We ran r2SCAN meta-GGA on V₂P (space group P6̄2m) and found that its bulk modulus is 221 GPa.

When Ca2Ni7InP3 (space group I-4m2) is calculated with r2SCAN meta-GGA, the bulk modulus is 137 GPa.

When TbHg (space group Pm3̄m) is calculated with r2SCAN meta-GGA, the bulk modulus is 74 GPa.

We ran r²SCAN+rVV10 on RaCl₂ (space group Fm3̄m) and found that its bulk modulus is 32 GPa.

We ran r2SCAN meta-GGA on ScIrIn (space group P6̄2m) and found that its bulk modulus is 135 GPa.

When Nb₄AuGaC₂ (space group P6̄m2) is calculated with r2SCAN meta-GGA, the bulk modulus is 199 GPa.

We ran r2SCAN meta-GGA on NaGa₂As₂ (space group R3̄m) and found that its bulk modulus is 46 GPa.

When TaTi3V2Cu2 (space group Pmm2) is calculated with SevenNet-0 (machine-learned potential), the bulk modulus is 146 GPa.

We ran r²SCAN+U+rVV10 on NaW₆CCl₁₈ (space group P1) and found that its bulk modulus is 17 GPa.

When Th2InN (space group P4/nmm) is calculated with r2SCAN meta-GGA, the bulk modulus is 79 GPa.

When Y4Pt3Cu (space group Pmm2) is calculated with r2SCAN meta-GGA, the bulk modulus is 99 GPa.

When Nb₃V₃Ir₂ (space group R32) is calculated with r2SCAN meta-GGA, the bulk modulus is 241 GPa.

When Ca₂PdPtN₂ (space group Pmmm) is calculated with GGA-PBEsol, the bulk modulus is 111 GPa.

When CdZnSeTe (space group Pmm2) is calculated with DFT-LDA, the bulk modulus is 56 GPa.

When Fe₇Pd₃ (space group C2/m) is calculated with r2SCAN meta-GGA, the bulk modulus is 175 GPa.

We ran r2SCAN meta-GGA on MgB₂C₂ (space group Cmce) and found that its bulk modulus is 165 GPa.

We ran GGA-PBEsol on Pb₂CdS₂Se (space group P3̄m1) and found that its bulk modulus is 65 GPa.

When Ba₄Au₃Ge (space group Pmm2) is calculated with r2SCAN meta-GGA, the bulk modulus is 34 GPa.

We ran EAM (force field) on Ta₅Fe (space group P4/mmm) and found that its bulk modulus is 173 GPa.

We ran HSE06 hybrid DFT on HfPdCuIn (space group F4̄3m) and found that its bulk modulus is 141 GPa.

We ran r2SCAN meta-GGA on Y3Co3Zn (space group Cmcm) and found that its bulk modulus is 83 GPa.

When MgMoN2 (space group P63/mmc) is calculated with GGA-PBEsol, the bulk modulus is 263 GPa.

When CaGd₂O₄ (space group Fd3̄m) is calculated with r2SCAN meta-GGA, the bulk modulus is 114 GPa.

We ran r2SCAN meta-GGA on Sr₅Au₂O₈ (space group I4/mmm) and found that its bulk modulus is 102 GPa.